First-principles data

[HSE] Cu₂Mn₃Cr(PO₄)₆ in P1: sizes of the largest moments within atomic spheres (Mn) = 3.27 μB, sizes of the largest moments within atomic spheres (Cr) = 2.41 μB, sizes of the largest moments within atomic spheres (Cu) = 0.81 μB
[r²SCAN] CaPtPb₂O₆ in Cmmm, +3% uniaxial strain parallel to [100]: lowest optical phonon at the zone centre (negative if imaginary) = 63.58 cm⁻¹
[r²SCAN+U] NiAu2GaO6 in C2/c, at 300 K: frequency below which heat is carried (50%) = 62 cm-1, frequency below which heat is carried (90%) = 132 cm-1
[HSE] (110) Ba₂ZrVO₆ surface in I4/mmm, Ba₂O₂ termination above ZrVO₄, from the bulk band edges: surface electron affinity = 1.0 eV
[r²SCAN] AgPtO₃ in Fd3̄m: interband ε2 (3 eV) = 6.6, interband ε2 (5 eV) = 8.7
[r²SCAN] LaCoC2 in Cc, (010) surface, ending in C over LaCoC: tensile surface stress averaged over directions = -0.1 N/m
[HSE] Sr₂CaMnO₆ in Pm: theoretical band gap = 0.3 eV
[r²SCAN+rVV10 with HSE06 band edges] Ca₄As₃ in Pbam, point defect S_As, most favourable growth environment for this defect, position 8i, (x, y, z) = (0.16, 0.18, 0.23) (remark: further charges may be stable): formation energy with Fermi level at valence band top (charge +1) = -0.09 eV, formation energy with Fermi level at valence band top (charge 0) = 0.76 eV
[r²SCAN] PdTeI in P42/mmc: phonon energy below which half of the resistivity at 77 K lies = 6.0 meV
[HSE] AcRhPuO₆ in P312: theoretical least direct gap = 1.92 eV
[r²SCAN+SOC] BaSrInNbO₆ in F4̄3m, electrons: Seebeck coefficient at 300 K (doping 1e+18 per cm³) = -759 μV/K, Seebeck coefficient at 300 K (doping 1e+19 per cm³) = -561 μV/K, Seebeck coefficient at 300 K (doping 1e+20 per cm³) = -364 μV/K, Seebeck coefficient at 300 K (doping 1e+21 per cm³) = -175 μV/K
[r²SCAN] (100) ZrTi₂Al₄ surface in I4/mmm, 2 Al termination above ZrTi₂: moment within spheres of topmost atoms (Ti) = 0.56 μB
[r²SCAN+U] O3-sodium chromite: mean phonon frequency (Na) = 241 cm-1, mean phonon frequency (Cr) = 316 cm-1, mean phonon frequency (O) = 465 cm-1
[r²SCAN with HSE06 band edges] Zn₄P₆N₁₂S in I4̄3m, point defect C_N: transition level above valence band (+1/0) = 0.53 eV, transition level below conduction band (+1/0) = 5.29 eV, transition level above valence band (0/-1) = 2.51 eV, transition level below conduction band (0/-1) = 3.31 eV
[r²SCAN] La₅Co in C2/m: magnetic moment = 0.0 μB per atom
[r²SCAN+rVV10 shifted to the HSE06 gap] UTe₂Cl₂ in C2/m: refractive index at 589 nm (at 52° from c) = 2.11, refractive index at 589 nm (along b) = 2.59, refractive index at 589 nm (at 28° from a) = 3.98